crystal	space group	method	highest DMFT-calculated instantaneous local moment along the quantization axis [μB]	maximum persistent local magnetic moment along one axis in the paramagnetic state (DMFT) [μB]	paramagnetic DFT+DMFT gap [eV]
Ni<sub>4</sub>MgO<sub>8</sub>	R-3m	r2SCAN+DMFT at 600 K, paramagnetic	1.87	1.83	1.2